BaGa₂O(AsO₄)₂ (space group C2) by r2SCAN+U -> density 4.73 g/cm³, energy above competing phases 78 meV/atom
amorphous zirconium titanium aluminum hafnium oxide (Ti/(Zr+Ti+Al+Hf) = 0.14, Al/(Zr+Ti+Al+Hf) = 0.09, Hf/(Zr+Ti+Al+Hf) = 0.06) by r2SCAN+rVV10 (remark: a learned potential made the glass) -> density 5.48 g/cm³
MgZrN2 (space group I41/amd) by r2SCAN meta-GGA -> density 5.21 g/cm³, energy above competing phases -112 meV/atom, cohesive energy 5.85 eV/atom
zinc germanium arsenide (space group Pmc2₁) by r2SCAN meta-GGA -> density 5.30 g/cm³, energy above competing phases 26 meV/atom, cohesive energy 2.98 eV/atom; vs expt.: ZnGeAs2 (chalcopyrite, I-42d): density = 5.32 g/cm³
TaMo₂N₄ (space group P6₃/mmc) by r2SCAN meta-GGA -> density 9.09 g/cm³, cohesive energy 5.98 eV/atom, states at Fermi level 0.409 per eV per atom
amorphous Fe-B-Ta (32 at.% B and 8 at.% Ta, balance Fe) by r2SCAN meta-GGA (remark: a learned potential made the glass) -> density 8.388 g/cm³, formation energy -0.046 eV/atom
Ba₆Hf₄Nb₄O₁₉ (space group I4/mmm) by r2SCAN meta-GGA -> density 7.65 g/cm³, energy above competing phases 23 meV/atom, cohesive energy 6.84 eV/atom, states at Fermi level 0.07 per eV per atom
K₂SiAs₂ (space group Ibam) by r2SCAN meta-GGA -> density 2.87 g/cm³, energy above competing phases -90 meV/atom, cohesive energy 3.01 eV/atom
amorphous Zr50Ta19Ti17Al14 oxide by r2SCAN+rVV10 (remark: a learned potential made the glass) -> density 5.575 g/cm³, Young's modulus 129 GPa, mean coordination of the cations 5.98, mean bond length 2.042 Å, formation energy -3.41 eV/atom
BaAu₂Bi₂ (space group P2₁/m) by r2SCAN meta-GGA -> density 10.90 g/cm³, energy above competing phases -9 meV/atom, cohesive energy 3.26 eV/atom, states at Fermi level 0.35 per eV per atom
CaGe₂As₂ (space group R3̄m) by r2SCAN meta-GGA -> density 4.94 g/cm³, energy above competing phases 107 meV/atom, cohesive energy 3.59 eV/atom, states at Fermi level 0.03 per eV per atom
V2Se3S (space group Pm) by r2SCAN+rVV10 -> density 5.22 g/cm³
ZrNbN2 (space group R-3m) by r2SCAN meta-GGA -> density 7.75 g/cm³, energy above competing phases 108 meV/atom, cohesive energy 6.95 eV/atom, states at Fermi level 0.35 per eV per atom
ordered In₀.₇₅Al₀.₂₅P (space group P4̄m2) by r2SCAN meta-GGA -> density 4.227 g/cm³, mean distance to the nearest neighbour 2.491 Å, lattice constant a 4.096 Å, lattice constant c 11.60 Å, mean distance from the P site to its 4 nearest neighbours 2.511 Å
VOSe (space group Pnma) by r2SCAN+rVV10 -> density 5.55 g/cm³, energy above competing phases 165 meV/atom, cohesive energy 5.12 eV/atom, states at Fermi level 0.50 per eV per atom
amorphous Se-Te-As (37 at.% Te and 24 at.% As, balance Se) by r2SCAN+rVV10 (remark: a learned potential made the glass) -> density 4.947 g/cm³, Young's modulus 16.203 GPa, mean coordination 2.320, mean bond length 2.565 Å, formation energy 0.041 eV/atom
Pd₂PbBi (space group Cm) by r2SCAN+rVV10 -> density 12.56 g/cm³, energy above competing phases 5 meV/atom, cohesive energy 3.93 eV/atom, states at Fermi level 0.33 per eV per atom
Ti₃O₃N₂ (space group Cmcm) by r2SCAN meta-GGA -> density 3.99 g/cm³, energy above competing phases 14 meV/atom, cohesive energy 6.61 eV/atom
amorphous SiAlON (25.6 at.% Si, 13.2 at.% Al, 41.6 at.% O and 19.6 at.% N) by a learned potential -> density 2.703 g/cm³, number density 80.773 atoms/nm³, mean coordination of the cations 4.086
wurtzite BeSe (space group P63mc) by r2SCAN+rVV10 -> density 4.28 g/cm³, energy above competing phases 8 meV/atom, cohesive energy 4.23 eV/atom; vs expt.: BeSe (F-43m): cohesive energy = 725 kJ/mol (heats of formation); BeSe (sphalerite, F-43m): density = 4.315 g/cm³
LiScSeS (space group R3m) by r2SCAN meta-GGA -> density 3.18 g/cm³, cohesive energy 4.65 eV/atom
Sr₂CdPbS₄ (space group P2/m) by r2SCAN meta-GGA -> density 5.059 g/cm³, mean distance to the nearest neighbour 2.901 Å, lattice constant a 7.157 Å, lattice constant b 4.178 Å, lattice constant c 7.271 Å, β of the conventional cell 109.8 °
amorphous SiYON (23.7 at.% Si, 15.1 at.% Y, 43.4 at.% O and 17.7 at.% N) by r2SCAN+rVV10 (remark: a learned potential made the glass) -> density 3.86 g/cm³
amorphous titanium niobium germanium oxide (Nb/(Ti+Nb+Ge) = 0.21, Ge/(Ti+Nb+Ge) = 0.05) by r2SCAN+rVV10 (remark: a learned potential made the glass) -> density 4.008 g/cm³, Young's modulus 109.866 GPa, mean coordination of the cations 5.526, mean bond length 1.930 Å, formation energy -3.101 eV/atom
amorphous Co-B-W (27 at.% B and 10 at.% W, balance Co) by r2SCAN meta-GGA (remark: a learned potential made the glass) -> density 9.894 g/cm³, mean coordination 12.02, mean bond length 2.408 Å, formation energy 0.035 eV/atom
amorphous Si69Al31 oxide by r2SCAN+rVV10 (remark: a learned potential made the glass) -> density 2.371 g/cm³, Young's modulus 73.488 GPa, mean coordination of the cations 4.048, mean bond length 1.663 Å, formation energy -2.985 eV/atom
GeRuSiO₆ (space group P1) by r2SCAN meta-GGA -> density 4.91 g/cm³, cohesive energy 5.48 eV/atom, states at Fermi level 0.099 per eV per atom
Ir₄Sn₇Pb (space group P4̄3m) by r2SCAN meta-GGA -> density 11.43 g/cm³, mean distance to the nearest neighbour 2.746 Å, lattice constant a 6.403 Å, mean distance from Sn to its 4 nearest neighbours 2.762 Å, mean distance from Pb to its 4 nearest neighbours 2.853 Å
Al₂Te₅ (space group I4/m) by r2SCAN meta-GGA -> density 4.941 g/cm³, mean distance to the nearest neighbour 2.705 Å, lattice constant a 8.203 Å, lattice constant c 6.912 Å, mean distance from Te to its 3 nearest neighbours 2.834 Å
amorphous SiMgZrYON (22.9 at.% Si, 10.9 at.% Mg, 3.1 at.% Zr, 1.9 at.% Y, 52 at.% O and 9.2 at.% N) by r2SCAN+rVV10 (remark: a learned potential made the glass) -> density 3.124 g/cm³, Young's modulus 110.552 GPa, mean coordination of the cations 4.496, mean bond length 1.867 Å, formation energy -2.777 eV/atom
breyite (calcium metasilicate) by r2SCAN meta-GGA -> density 3.08 g/cm³, energy above competing phases 14 meV/atom, cohesive energy 6.32 eV/atom; vs expt.: density = 2.9 g/cm³ (wollastonite 1A, X-ray density)
ordered Sn₀.₇₅Ge₀.₂₅ (space group P4̄m2) by r2SCAN meta-GGA -> density 5.55 g/cm³, energy above competing phases 40 meV/atom, cohesive energy 3.38 eV/atom, states at Fermi level 0.04 per eV per atom